First-principles data

formula & space group & functional & result \\
\hline
C$_{12}$H$_{14}$CdI$_2$N$_2$ & C2/c & r2SCAN+rVV10 & m*$_h$,b 1.7 m_0; effective mass of holes at an angle of 20° to [10$\bar{1}$] 14 m_0; effective mass of holes at an angle of 17° to [101] 28 m_0 \\
Sr2Mn(CO3)F5 & P21/c & r2SCAN+U & hole effective mass m$_h$* at 17° from [001] 4.7 m_0; m*$_h$,b 5.0 m_0; hole effective mass at 17 degrees from the direction perpendicular to the bc plane 18 m_0 \\
Gd2OSeF2 & P63/m & r²SCAN & in-plane (ab) hole effective mass 20 m_0; hole eff. mass (c direction) 0.76 m_0 \\
CuLaSTe & P2$_1$/c & r²SCAN & hole effective mass at 15 degrees from the direction perpendicular to the ab plane 0.49 m_0; m*$_h$,b 0.62 m_0; hole mass 15° off the a-axis 0.96 m_0 \\
SrMnO3 & P63mc & r2SCAN+U & in-plane (ab) hole effective mass 1.7 m_0; hole eff. mass (c direction) 2.9 m_0 \\
Ba$_3$LaO$_6$Rh & R$\bar{3}$c & r²SCAN & in-plane (ab) hole effective mass 6.9 m_0; hole eff. mass (c direction) 3.2 m_0 \\
C$_{12}$H$_{14}$I$_2$N$_2$ & P2$_1$/c & r2SCAN+rVV10 & m*$_h$,b 2.4 m_0; hole eff. mass (c direction) 5.9 m_0 \\
Cl$_2$Cs$_2$F$_2$Hg & I4/mmm & r2SCAN+rVV10 & in-plane (ab) hole effective mass 1.8 m_0 \\
Ba$_2$CrO$_4$ & P2$_1$/c & r2SCAN+U & m$_h$* (∥ a) 4.1 m_0; m*$_h$,b 6.6 m_0; effective hole mass along the ab-plane normal 10 m_0 \\
BeCd$_3$O$_4$ & Pmn2$_1$ & r²SCAN & m$_h$* (∥ a) 0.83 m_0; m*$_h$,b 2.4 m_0; hole eff. mass (c direction) 3.6 m_0 \\
AcAs$_2$KLi$_2$ & P$\bar{3}$m1 & r2SCAN+rVV10 & in-plane (ab) hole effective mass 0.45 m_0; hole eff. mass (c direction) 2.1 m_0 \\
Cd2Pd3O8 & R-3m & r²SCAN & in-plane (ab) hole effective mass 2.9 m_0; hole eff. mass (c direction) 3.0 m_0 \\
CsO$_{12}$Se$_2$V$_3$ & P6$_3$ & r²SCAN & in-plane (ab) hole effective mass 3.4 m_0 \\
Br$_6$CrLiRb$_2$ & P$\bar{3}$m1 & r2SCAN+U+rVV10 & in-plane (ab) hole effective mass 1.1 m_0; hole eff. mass (c direction) 2.3 m_0 \\
ordered Sr$_{0.5}$Ca$_{0.5}$S & P4/mmm & r2SCAN+rVV10 & in-plane (ab) hole effective mass 0.85 m_0; hole eff. mass (c direction) 0.96 m_0 \\
As$_4$K$_7$Nb & Pmn2$_1$ & r2SCAN+rVV10 & m$_h$* (∥ a) 3.2 m_0; m*$_h$,b 8.2 m_0; hole eff. mass (c direction) 15 m_0 \\
FeMn$_2$O$_{12}$P$_3$ & C2/c & r2SCAN+U & hole effective mass m$_h$* at 10° from [001] 1.3 m_0; hole effective mass at 10 degrees from the direction perpendicular to the bc plane 3.8 m_0; m*$_h$,b 6.3 m_0 \\
Cl$_6$HIrRb & Pm & r2SCAN+rVV10 & effective mass of holes at an angle of 5° to [10$\bar{1}$] 2.0 m_0; effective mass of holes at an angle of 4° to [101] 2.9 m_0; m*$_h$,b 7.5 m_0 \\
PbCsAsBr$_6$ & P312 & r2SCAN+rVV10 & in-plane (ab) hole effective mass 11 m_0; hole eff. mass (c direction) 15 m_0 \\
CaCuO$_2$ & P2$_1$/m & r²SCAN & m*$_h$,b 0.65 m_0; effective mass of holes at an angle of 27° to [101] 8.6 m_0; effective mass of holes at an angle of 8° to [10$\bar{1}$] 26 m_0 \\
GeH3SCl3 & Cm & r2SCAN+rVV10 & effective mass of holes at an angle of 5° to [10$\bar{1}$] 0.30 m_0; m$_h$* perpendicular to that direction 0.32 m_0 \\
C$_3$H$_7$NO$_2$ & Pna2$_1$ & r2SCAN+rVV10 & hole eff. mass (c direction) 4.3 m_0; m$_h$* (∥ a) 4.6 m_0; m*$_h$,b 7.8 m_0 \\
F$_4$FeMg & C2/c & r2SCAN+U & effective mass of holes at an angle of 21° to [101] 47 m_0 \\
CsF$_6$MgTi & Imma & r2SCAN+U & m*$_h$,b 13 m_0 \\